Calculated properties

## Li3In2 in R-3m
DFT-r2SCAN results
G: 26 GPa
tensile modulus: 63 GPa

## La5Sb3 in P6_3/mcm
r²SCAN+rVV10 results
G: 31.0 GPa
tensile modulus: 78.7 GPa
Poisson's ratio (μ): 0.27
volumetric mass density: 6.73 g/cc
inverse volume compressibility: 56.1 GPa
universal anisotropy index (5G_V/GR + KV/KR − 6): 0.07

## Cu3PS4 in Pmn21
r²SCAN+rVV10 results
G: 39 GPa
tensile modulus: 103 GPa

## Ba2NiRhGa6 in R-3m
DFT-r2SCAN results
G: 37.7 GPa
tensile modulus: 96.7 GPa
Poisson's ratio (μ): 0.28
volumetric mass density: 6.62 g/cc
inverse volume compressibility: 74.3 GPa
universal anisotropy index (5G_V/GR + KV/KR − 6): 1.2

## TlFeSe2 in C2/m
r²SCAN+rVV10 results
G: 8.3 GPa
tensile modulus: 22.4 GPa
Poisson's ratio (μ): 0.35
volumetric mass density: 6.70 g/cc
inverse volume compressibility: 24.7 GPa
universal anisotropy index (5G_V/GR + KV/KR − 6): 5.0

## La2Hf2O5Se2 in I4/mmm
DFT-r2SCAN results
G: 54.3 GPa
tensile modulus: 140 GPa
Poisson's ratio (μ): 0.29
volumetric mass density: 7.09 g/cc
inverse volume compressibility: 110 GPa
universal anisotropy index (5G_V/GR + KV/KR − 6): 0.84

## FeSbTe in P2_1/c
DFT-r2SCAN results
G: 63 GPa
tensile modulus: 145 GPa